Calculated properties

orthorhombic Tl2HgTe4 (#70) / HSE / calculated bandgap energy 0.00 eV
monoclinic Li5ReO6 (#12) / r²SCAN / formation energy from the elements -2.15 eV per atom
tetragonal YbRh2Si2 (#139) / GGA-PBEsol / 300 K nanowire resistivity for a square cross section 8 nm on a side 16.3 micro-ohm cm
HfTaSi (P4/nmm) / GGA-PBE / crystal density 11.96 g/cm³ / energy above the lowest-energy combination of other phases 2 meV per atom / cohesive energy 7.02 eV per atom / DOS at EF 0.39 per eV per atom
hexagonal Ta2NbVC4 (#187), 1/1 superlattice / GGA-PBE / formation energy from the elements -0.17 eV per atom
cubic CoCuAl2 (#225) / EAM (force field) / softest optical mode frequency at q = 0 (negative if unstable) 161.3 cm-1
hexagonal Eu2Os2I (#194) / r²SCAN+rVV10 / crystal density 9.81 g/cm³ / energy above the lowest-energy combination of other phases -34 meV per atom / cohesive energy 5.30 eV per atom / DOS at EF 0.56 per eV per atom
monoclinic Cs2LiTlF6 (#12) / r²SCAN / mean atomic volume 18.0 Å³ per atom
anti-NiAs-type NbN, biaxially strained by +1.2% in the (0001) plane / GGA-PBEsol / bulk resistivity × MFP, basal plane 22.55 10⁻¹⁶ Ω m² / out-of-plane (c-axis) ρλ product 15.01 10⁻¹⁶ Ω m² / strain energy 6.894 meV per atom / mean biaxial stress (tension positive) 8.518 GPa
SrTiCl6 (R-3) / r²SCAN+rVV10 / formation energy from the elements -2.23 eV per atom
cubic Tl3TaS4 (#215) / HSEsol / formation energy from the elements -0.57 eV per atom
trigonal TaSi3C4 (#156) / GGA-PBEsol / calculated bandgap energy 0.00 eV
Mn2RuPd4Pt5 (Cmmm) / r²SCAN / formation energy from the elements -0.28 eV per atom
BaBe(PO4)F (Cc) / r²SCAN / formation energy from the elements -3.18 eV per atom
In2AlN3 (P-3m1), +1.2% uniaxial strain along [0001] / GGA-PBEsol / bulk modulus B0 194 GPa
hexagonal NaSnP (#186) / r²SCAN / calculated EP at the smallest direct gap 2.48 eV
tetragonal Fe2VO5 (#91) / r²SCAN+U / magnetization M 0.00 Bohr magnetons per atom
triclinic Na2HgF6 (#2) / r²SCAN / crystal density 4.59 g/cm³ / energy above the lowest-energy combination of other phases 44 meV per atom / cohesive energy 2.74 eV per atom / DOS at EF 0.58 per eV per atom
tetragonal NaMgAs (#129), biaxially strained by -1% in the (001) plane / GW (G0W0@PBE) / calculated bandgap energy 1.92 eV
tetragonal TiWO4 (#109) / r²SCAN+U fit to orders, Monte Carlo / Curie point from a fit to magnetic orderings 111 K
CsCl-type LiAg (Pm-3m), -1% biaxial strain in the (110) plane / GGA-PBEsol / crystal density 6.437 g/cm³ / average nearest-neighbor distance 2.662 Å / minimum first-shell distance around Li 2.662 Å / longest Li bond length in the first coordination shell 2.697 Å / perpendicular strain ε⊥ along the (110) normal 0.910 %; vs observed: unstrained LiAg (CsCl type, Pm-3m): density 5.99 g/cm³
tetragonal KAgO (#139), carriers: holes / PBEsol, with HSE06's band energies / percentage of hole resistivity due to acoustic phonon scattering (rounded to the nearest 5%) 5 % / HSE06 valence-band density-of-states mass 6.33 m_0
monoclinic MgS2O7 (#4), gap: G0W0, wavelength: 589, thickness: 500 / an independent-particle absorption spectrum (r²SCAN, shifted to G0W0's gap) / calculated absorption onset relative to the band gap 0.82 eV / refractive index at a wavelength of 589 nm 1.49 / birefringence at 589 nm 0.007
RbLaSe2 (R-3m) / HSE / calculated bandgap energy 3.04 eV